BiLiKF6 in P-31c was studied in r2SCAN shifted to the HSE06 gap, where its linear absorption coefficient (direct transitions, 589 nm) equals 0.00 per μm. Within r²SCAN, orthorhombic AlAg$_4$Ca in Cmmm is found to have a maximum ρλ over the transport axes of 16.1 ×10⁻¹⁶ Ω m². Within r²SCAN, triclinic Al$_2$BaGeS$_6$ in P1 (for T = 300 K) is found to have a κ$_{lat}$ (a axis) of 1.0 W m⁻¹ K⁻¹, a b-axis lattice thermal conductivity of 1.0 W m⁻¹ K⁻¹ and a lattice thermal conductivity along the c axis of 1.0 W m⁻¹ K⁻¹. A (1 1 0)-oriented surface of monoclinic MgN$_3$H$_{13}$B$_2$ in P2$_1$/c (top layer a half-occupied layer of H, then a half-occupied layer of H, HB, 2 H (out of H$_2$B), a half-occupied layer of N$_2$H$_4$, a half-occupied layer of H, a half-occupied layer of N$_2$H$_4$, B (out of H$_2$B), a half-occupied layer of H, 2 H, 2 H, MgN$_2$, a half-occupied layer of H and MgH$_2$, from the bulk band edges) was studied in r2SCAN+rVV10, where its E$_{vac}$ − E$_{CBM}$ equals 1.2 eV. Within r2SCAN+U, monoclinic Pd$_2$NiRb$_2$O$_6$ in C2/m is found to have a m$_e$* of 2.00 m0. ZnAg2CeF8 in P-1 was studied in r2SCAN shifted to the HSE06 gap, where its RI at 589 nm (vibration direction 42° from b) equals 2.33, its real part of the refractive index at 589 nm with the electric field 18° off the a axis equals 2.05 and its refractive index at 44° from [001] at a wavelength of 589 nm equals 2.68. delafossite CuGaO2 in R-3m was studied in the relaxation of a second structure type (r2SCAN), where its DFT band gap change on transformation to the chalcopyrite structure equals -1.30 eV and its ΔV/V$_0$ (original phase → chalcopyrite) equals 7.7 %. amorphous B46Al28Si26 oxynitride with 50% N was studied in r2SCAN+rVV10 (remark: a learned potential made the glass), where its harmonic phonon specific heat at 100 K equals 0.230 J/(g K), its harmonic phonon specific heat at 150 K equals 0.396 J/(g K), its harmonic phonon specific heat at 200 K equals 0.547 J/(g K), its harmonic phonon specific heat at 250 K equals 0.680 J/(g K), its harmonic phonon specific heat at room temperature equals 0.794 J/(g K) and its harmonic phonon specific heat at 400 K equals 0.970 J/(g K). La2Ni4ZnP3 in P-4m2 was studied in r²SCAN, where its real part of the dielectric constant at a wavelength of 633 nm equals 1.7 and its imaginary dielectric function ε$_2$(633 nm) equals 13. melt-quenched amorphous Si$_{0.68}$P$_{0.25}$Zn$_{0.07}$O$_x$ was studied in r2SCAN+rVV10 (remark: a learned potential made the glass), where its density equals 2.383 g cm⁻³, its E-modulus equals 53.4 GPa, its average coordination number of the cations equals 3.99, its bond length (mean) equals 1.623 Å and its energy of formation equals -2.70 eV atom⁻¹. Within r2SCAN+rVV10, hexagonal Y$_5$Sb$_3$ in P6$_3$/mcm is found to have a bulk modulus K of 72 GPa. trigonal ZnMgSeS in P3m1 was studied in r²SCAN, where its per-axis rms displacement of Mg atoms from equilibrium at 298 K equals 0.116 Å, its per-axis rms displacement of Zn atoms from equilibrium at 298 K equals 0.114 Å, its per-axis rms displacement of Se atoms from equilibrium at 298 K equals 0.107 Å and its per-axis rms displacement of S atoms from equilibrium at 298 K equals 0.099 Å. Within MGGAC, rhombohedral WV$_3$Zr$_2$ in R$\bar{3}$m is found to have a density of states within about 0.4 eV of the Fermi energy of 1.403 states/eV per atom. Within r²SCAN, TiInC in P3m1 is found to have an enthalpy of formation of -0.2 eV atom⁻¹. Within r²SCAN, Ag2HgGeS3Te in Cm is found to have a V/N of 25 Å³ per atom. Within r²SCAN, orthorhombic Nb$_4$Ta$_2$Si$_5$ in Ibam is found to have a maximum ρλ over the transport axes of 39.0 ×10⁻¹⁶ Ω m². orthorhombic VK$_2$Cl$_6$ in Immm was studied in r2SCAN+U+rVV10, where its V/N equals 25 Å³ per atom. The (101) surface of Nb6Mo3PtIn2 in P42/mmc was studied in r²SCAN, where its surface energy σ equals 2.2 J/m2. La8Cu2Au in C2/m was studied in r²SCAN, where its minimum La–Cu interatomic distance equals 2.84 Å and its minimum La–Au interatomic distance equals 3.18 Å. TaSn$_2$ in contact with GaN (0001) was studied in r2SCAN with HSE06 band edges (remark: this method failed its lab check), where its Schottky barrier height for electrons equals 0.35 eV and its Schottky barrier height for holes equals 2.80 eV. orthorhombic GaPtZrSc in Amm2 was studied in r²SCAN, where its absorption cross section per unit volume of a small sphere in water from 400 to 700 nm equals 17 μm²/μm³ and its absorption cross section per unit volume of a small sphere in water from 700 to 1350 nm equals 4.6 μm²/μm³. Within r²SCAN, hexagonal Ga$_2$ZnZr$_6$ in P$\bar{6}$2m is found to have a Zr-4d N(E$_F$) per eV per Zr atom of 1.26, a Zn-3d N(E$_F$) per eV per Zn atom of 0.031, a Ga-4s N(E$_F$) per eV per Ga atom of 0.016 and a Ga-4p N(E$_F$) per eV per Ga atom of 0.38. tetragonal MnSr$_2$SbO$_6$ in I4/m was studied in HSE06 (on a learned potential's structures, which DFT didn't relax again where its forces were small, with any size correction from that potential's own relaxations, and in HSE06's lattice) (remark: here with no correction for the supercell's size), where its O vacancy migration barrier for 3D diffusion (HSE06) equals 1.16 eV. Within r²SCAN, rhombohedral Fe$_{17}$Th$_2$H$_3$ in R$\bar{3}$m is found to have a volume scaling exponent of the magnetic moment of 0.63 and a bulk modulus under hydrostatic loading of 146 GPa.